DFT results

[the study of adsorption in HSE06 (starting from r²SCAN's structures)] Ca6Pd5 (space group I4/mmm, #139), (001) surface: HSE06-calculated oxygen adsorption energy ΔE_O = -1.53 eV, E_ads of OH (HSE06) = -1.89 eV, HSE06 adsorption energy difference E_ads(O) − E_ads(OH) = 0.36 eV
[the study of adsorption in HSE06 (starting from r²SCAN's structures)] BaAg2SiTe4 (space group I-42m, #121), (100) surface: HSE06-calculated oxygen adsorption energy ΔE_O = 0.76 eV, HSE06-calculated sulfur adsorption energy ΔE_S = 0.27 eV, HSE06 adsorption energy of O relative to that of S = 0.50 eV